DFT results

| formula | symmetry | lab value | functional | remark | result |
|---|---|---|---|---|---|
| K3Ta2S11 | C2/c | - | r2SCAN+rVV10 | - | energy above the convex hull 1 meV/atom; atomization energy per atom 4.33 eV per atom; density ρ 3.34 g cm⁻³; formation energy per atom including spin-orbit coupling -0.999 eV per atom |
| BaSrCuO3 | C2/m | - | r2SCAN | - | energy above the convex hull 7 meV/atom; atomization energy per atom 4.95 eV per atom; density ρ 5.93 g cm⁻³ |
| Co10Ge3O16 | R-3m | - | r2SCAN+U | - | energy above the convex hull 0.0 meV/atom; density ρ 5.94 g cm⁻³ |
| Ba2CuMoO6 | C2 | - | r2SCAN+U | - | energy above the convex hull 35 meV/atom; density ρ 6.34 g cm⁻³ |
| antiferroelectric orthorhombic NaNbO3 | Pbcm | density 4.55 g/cm³ (orthorhombic) | r2SCAN | - | energy above the convex hull 0.0 meV/atom; atomization energy per atom 5.95 eV per atom; density ρ 4.59 g cm⁻³ |
| Cs3W2Cl9 | P6_3/mmc | - | r2SCAN+U+rVV10 | - | energy above the convex hull 0.0 meV/atom; density ρ 4.44 g cm⁻³ |
| PmTiSbO6 | P-31c | - | r2SCAN | 4f levels left out | energy above the convex hull 9 meV/atom; density ρ 5.78 g cm⁻³; formation energy per atom including spin-orbit coupling -2.809 eV per atom |
| Cs2Sr2PuO6 | C2/m | - | r2SCAN+U | - | energy above the convex hull 32 meV/atom; density ρ 5.52 g cm⁻³ |